formula & space group & system & functional & remark & κ$_{L}$ along a in a single 100 nm grain [W/mK] & κ$_{L}$ along b in a single 100 nm grain [W/mK] & lattice thermal conductivity along the c axis within a single 100 nm grain [W/mK] \\
\hline
BaTiTeO$_{6}$ & P312, No. 149 & 300 K & r2SCAN meta-GGA & - & 4.5 & 4.5 & 2.2 \\
CaBi(BO$_{3}$)$_{2}$ & R$\bar{3}$, No. 148 & 600 K & r2SCAN meta-GGA & - & 1.9 & 1.9 & 1.3 \\
FeRh$_{2}$Se$_{4}$ & C2/m, No. 12 & 300 K & r2SCAN meta-GGA & - & 1.4 & 3.3 & 2.7 \\
ZnCoF$_{6}$ & R$\bar{3}$, No. 148 & 600 K & r²SCAN+U & - & 2.2 & 2.2 & 2.9 \\
GaAl$_{2}$N$_{3}$ & Cm, No. 8 & 300 K & r2SCAN meta-GGA & - & 23 & 51 & 25 \\
lanthanum(III) selenide & Pnma, No. 62 & 600 K & r²SCAN+rVV10 & - & 1.0 & 1.4 & 0.98 \\
Sm2Ta2O7Cl2 & C2/m & at 600 K & r2SCAN meta-GGA & - & 1.8 & 4.3 & 1.9 \\
Mg$_{2}$Ga$_{2}$Se$_{2}$S$_{3}$ & P$\bar{3}$m1, No. 164 & 300 K & r²SCAN+rVV10 & - & 7.2 & 7.2 & 0.63 \\
Ba₄TeSeS₂ & P2/m & for T = 300 K & r²SCAN+rVV10 & - & 2.0 & 2.2 & 2.0 \\
V$_{3}$MoS$_{8}$ & Cm, No. 8 & 300 K & r²SCAN+rVV10 & metallic, and in good metals electrons carry most of the heat; the lattice part leaves out scattering by electrons, so may be too high & 0.86 & 30 & 24 \\
Ba$_{3}$Al$_{10}$GeO$_{20}$ & C2/m, No. 12 & 600 K & r2SCAN meta-GGA & - & 2.4 & 2.1 & 2.8 \\
SrMnRhO$_{6}$ & P312, No. 149 & 300 K & r2SCAN meta-GGA & - & 6.1 & 6.1 & 2.7 \\
MoI3 & P63/mcm & at 300 K & r²SCAN+U+rVV10 & - & 0.45 & 0.45 & 5.0 \\
Gd7O12 & R-3 & at 600 K & r2SCAN meta-GGA & metallic, and in good metals electrons carry most of the heat; the lattice part leaves out scattering by electrons, so may be too high & 1.6 & 1.6 & 1.7 \\
CuWO$_{3}$F$_{2}$ & P2$_{1}$/m, No. 11 & 300 K & r2SCAN meta-GGA & - & 4.0 & 2.2 & 3.7 \\
GeTeSe & P2$_{1}$/m, No. 11 & 300 K & r²SCAN+rVV10 & - & 0.56 & 2.4 & 0.68 \\
Ba3SiS5 & Pnma & at 600 K & r²SCAN+rVV10 & - & 0.52 & 0.64 & 0.58 \\
MgB12C2 & C2/c & at 600 K & r2SCAN meta-GGA & - & 15 & 10 & 14 \\
Ba3Fe2O6 & I4/mmm & at 600 K & r²SCAN+U & - & 2.6 & 2.6 & 1.5 \\
NiFeSe$_{4}$ & P2$_{1}$/c, No. 14 & 300 K & r2SCAN meta-GGA & - & 7.5 & 8.0 & 7.9 \\
NiSiSe$_{3}$ & C2/m, No. 12 & 300 K & r²SCAN+rVV10 & - & 0.62 & 18 & 0.76 \\
Ba$_{3}$Fe$_{2}$WO$_{9}$ & P$\bar{3}$m1, No. 164 & 300 K & r²SCAN+U & - & 3.3 & 3.3 & 3.7 \\
Mg3MnO2(BO3)2 & C2/m & at 300 K & r²SCAN+U & - & 6.9 & 22 & 13 \\
ordered ZnSe$_{0.5}$S$_{0.5}$ & R3m, No. 160 & 600 K & r2SCAN meta-GGA & - & 4.2 & 4.2 & 3.7 \\
Ho$_{2}$Be$_{2}$SiO$_{7}$ & P$\bar{4}$2$_{1}$m, No. 113 & 300 K & r2SCAN meta-GGA & - & 4.2 & 4.2 & 3.5 \\
Ca$_{3}$CuRhO$_{6}$ & C2/c, No. 15 & 600 K & r2SCAN meta-GGA & - & 2.1 & 1.4 & 2.3 \\
CrPSe$_{2}$S$_{2}$ & C2/m, No. 12 & 600 K & r²SCAN+rVV10 & - & 3.8 & 2.9 & 0.53 \\
AlN & R3m & at 600 K & r2SCAN meta-GGA & - & 57 & 57 & 41 \\
Zn$_{3}$BeS$_{4}$ & R3m, No. 160 & 600 K & r2SCAN meta-GGA & - & 5.4 & 5.4 & 3.5 \\
B8 Cu1 Dy2 O16 & P2$_{1}$/c & at 600 K & r2SCAN meta-GGA & - & 3.9 & 2.1 & 1.5 \\
Sr$_{4}$N$_{2}$S & Cmcm, No. 63 & 300 K & r2SCAN meta-GGA & - & 2.4 & 1.3 & 1.6 \\
RuGa3 & P42/mnm & at 300 K & r2SCAN meta-GGA & - & 3.6 & 3.6 & 3.5 \\